Computed values

At the r²SCAN with spin–orbit coupling level, electrons in Ca(HSeO3)2·H2O [P-1] shows a max. power factor/τ (T = 300 K) of 7.2 ×10¹⁰ W/(m K² s), a max. power factor/τ (T = 600 K) of 13 ×10¹⁰ W/(m K² s) and a max. power factor/τ (T = 900 K) of 14 ×10¹⁰ W/(m K² s). According to r²SCAN with spin–orbit coupling, conduction electrons in ZnCaSrSb2 [Cmc21] (remark: The undoped crystal's own electrons and holes change the coefficient by 10 μV/K or more up to 10¹⁹ per cm³ at 600 K and up to 10¹⁹ at 900 K, and the second set's often at heavier doping and lower temperature too. Those values hang on the gap, and on giving electrons and holes the same relaxation time. r2SCAN usually makes a gap too narrow. HSE06 gives these bands a gap of 0.42 eV) has a max. power factor/τ (T = 300 K) of 3.8 ×10¹⁰ W/(m K² s), a max. power factor/τ (T = 600 K) of 10 ×10¹⁰ W/(m K² s) and a max. power factor/τ (T = 900 K) of 18 ×10¹⁰ W/(m K² s). According to HSE06 with spin–orbit coupling, hole carriers in Ga2AuCuS4 [I-4] has a max. power factor/τ (T = 300 K) of 14 ×10¹⁰ W/(m K² s), a max. power factor/τ (T = 600 K) of 40 ×10¹⁰ W/(m K² s) and a max. power factor/τ (T = 900 K) of 60 ×10¹⁰ W/(m K² s). At the HSE06 with spin–orbit coupling level, hole carriers in MgCa4Se5 [R-3m] shows a max. power factor/τ (T = 300 K) of 4.7 ×10¹⁰ W/(m K² s), a max. power factor/τ (T = 600 K) of 10 ×10¹⁰ W/(m K² s) and a max. power factor/τ (T = 900 K) of 17 ×10¹⁰ W/(m K² s). At the HSE06 with spin–orbit coupling level, electrons in CdSnSbP [Cc] shows a max. power factor/τ (T = 300 K) of 0.86 ×10¹⁰ W/(m K² s), a max. power factor/τ (T = 600 K) of 6.2 ×10¹⁰ W/(m K² s) and a max. power factor/τ (T = 900 K) of 21 ×10¹⁰ W/(m K² s). At the r²SCAN with spin–orbit coupling level, hole carriers in orthorhombic BaSiO3 (remark: The holes are so heavy that they may hop rather than move in bands, which the calculation assumes) shows a max. power factor/τ (T = 300 K) of 12 ×10¹⁰ W/(m K² s), a max. power factor/τ (T = 600 K) of 17 ×10¹⁰ W/(m K² s) and a max. power factor/τ (T = 900 K) of 16 ×10¹⁰ W/(m K² s). At the HSE06 with spin–orbit coupling level, electrons in SnGeTe2 [Pm] shows a largest ratio of power factor to scattering time at 300 K with a thermopower of at least 100 μV/K in magnitude of 2.0 ×10¹⁰ W/(m K² s) and a largest ratio of power factor to scattering time at 600 K with a thermopower of at least 100 μV/K in magnitude of 40 ×10¹⁰ W/(m K² s). According to r²SCAN with spin–orbit coupling, hole carriers in SiC2N4 [Pn-3m] has a max. power factor/τ (T = 300 K) of 42 ×10¹⁰ W/(m K² s), a max. power factor/τ (T = 600 K) of 69 ×10¹⁰ W/(m K² s) and a max. power factor/τ (T = 900 K) of 86 ×10¹⁰ W/(m K² s).